Simulation summary

PBEsol run on orthorhombic Pd2NiV4 [Cmmm] finished: unit cell volume = 186.0 Å³, number of formula units Z = 2
r2SCAN run on L10 ZnPd [P4/mmm] finished: unit cell volume (Z = 1) = 27.84 Å³
r2SCAN-L run on tetragonal Al4PAs3 [P-4m2] finished: volume of the conventional unit cell = 177.3 Å³, number of formula units Z = 1
MACE-MPA-0 (machine-learned potential) run on zinc-blende HfC [F-43m] finished: unit cell volume (Z = 4) = 128.0 Å³
PBEsol run on tetragonal GaMoAs [I4mm] finished: conventional cell volume (Z = 2) = 89.80 Å³
PBEsol run on trigonal BAlSb2 [P3m1] finished: conventional cell volume = 92.73 Å³, number of atoms in the cell = 4
r2SCAN run on K2H4FeS2O10 [P-1] finished: conventional cell volume = 220.3 Å³, number of atoms in the cell = 19
r2SCAN run on orthorhombic AlCdSbS [Pca21] finished: unit cell volume = 433.1 Å³, number of formula units Z = 4, volume per atom = 27.07 Å³
r2SCAN run on cubic AlMgF6 [Fm-3m] finished: volume of the conventional unit cell = 422.4 Å³, number of atoms in the cell = 32, volume per atom = 13.20 Å³
r2SCAN run on PaPd12In3 [P4/mmm] finished: unit cell volume = 262.6 Å³, number of formula units Z = 1, volume per atom = 16.41 Å³
r2SCAN+rVV10 run on trigonal AlMnSiPS3 [P3m1] finished: unit cell volume = 140.3 Å³, number of formula units Z = 1
r2SCAN+rVV10 run on rhombohedral silver antimony disulfide [R-3m] finished: volume of the conventional unit cell (hexagonal axes, 12 atoms) = 251.2 Å³
r2SCAN run on hexagonal chromium dinitride [P-6m2] finished: volume of the unit cell = 23.34 Å³, number of formula units Z = 1
PBEsol run on cubic ReAlO5 [P-43m] finished: cell volume V (28 atoms) = 488.0 Å³, volume per atom = 17.43 Å³
r2SCAN+U run on triclinic Ni9O10 [P-1] finished: unit cell volume = 178.8 Å³, number of formula units Z = 1
HISS+SOC run on orthorhombic Ga4PBiSb2 [Pmm2] finished: cell volume V = 213.0 Å³, number of formula units Z = 1